Calculated properties

formula; space group; case; theory; remark; result
La4SnSb2; I-42d, tetragonal; neutral antimony vacancy (VSb), 28-atom cell; r2SCAN; -; "mean outward NN displacement Δr around the defect 0.044 Å; maximum atomic displacement in the host lattice 0.108 Å"
ScBi3S6; P21/m; neutral Bi-on-Sc antisite, 40-atom cell; r2SCAN; -; "mean outward NN displacement Δr around the defect 0.138 Å; maximum atomic displacement in the host lattice 0.174 Å"
calcium digermanide; P-3m1, trigonal; neutral germanium vacancy (VGe) (site 2 of 4), 36-atom cell; r2SCAN; -; "mean outward NN displacement Δr around the defect -0.137 Å; maximum atomic displacement in the host lattice 0.140 Å"
NbRh5Si; P4/mmm, tetragonal; neutral silicon vacancy (VSi), 28-atom cell; r2SCAN; -; "mean outward NN displacement Δr around the defect -0.054 Å; maximum atomic displacement in the host lattice 0.056 Å"
YSc4In3N8; P2/m, monoclinic; neutral indium vacancy (VIn) (site 2 of 2), 32-atom cell; r2SCAN; -; "mean outward NN displacement Δr around the defect 0.111 Å; maximum atomic displacement in the host lattice 0.122 Å"
KPO2H2; C2/c, monoclinic; neutral oxygen vacancy (VO), 24-atom cell; HSE06; -; "mean outward NN displacement Δr around the defect -0.241 Å; maximum atomic displacement in the host lattice 0.301 Å"
V12Ga3Sn; Pmmm, orthorhombic; neutral vanadium-on-gallium antisite defect (site 2 of 2), 32-atom cell; r2SCAN; -; "mean outward NN displacement Δr around the defect -0.022 Å; maximum atomic displacement in the host lattice 0.060 Å"
Ge6Si5C; Pm, monoclinic; neutral silicon vacancy (VSi) (site 1 of 5), 72-atom cell; r2SCAN; doubtful: a label or description may not fit the structure that was computed; mean outward NN displacement Δr around the defect -0.484 Å
CaAuCu4; F-43m, cubic; neutral copper vacancy (VCu), 24-atom cell; r2SCAN; -; "mean outward NN displacement Δr around the defect 0.033 Å; maximum atomic displacement in the host lattice 0.123 Å"
Sn2Si6C7Ge; Cm; neutral Si vacancy (site 3 of 6), 32-atom cell; r2SCAN; doubtful: the cell, or its vacuum, may be too small for this result; "mean outward NN displacement Δr around the defect 0.538 Å; maximum atomic displacement in the host lattice 0.937 Å"
Nb2Co3Cu; R-3m; neutral Co-on-Nb antisite, 24-atom cell; r2SCAN; -; "mean outward NN displacement Δr around the defect -0.043 Å; maximum atomic displacement in the host lattice 0.179 Å"
SnGe5; P6_3mc, hexagonal; neutral germanium vacancy (VGe) (site 4 of 5), 48-atom cell; r2SCAN; -; "mean outward NN displacement Δr around the defect -0.601 Å; maximum atomic displacement in the host lattice 2.275 Å"
V2Se3; C2/m, monoclinic; neutral selenium vacancy (Vac_Se) (site 1 of 3), 30-atom cell; r²SCAN+D3(BJ); doubtful; "mean outward NN displacement Δr around the defect 0.059 Å; maximum atomic displacement in the host lattice 0.167 Å"
calcium nitride hydride; R-3m, rhombohedral; neutral calcium vacancy (VCa), 28-atom cell; r2SCAN; -; "mean outward NN displacement Δr around the defect 0.223 Å; maximum atomic displacement in the host lattice 0.278 Å"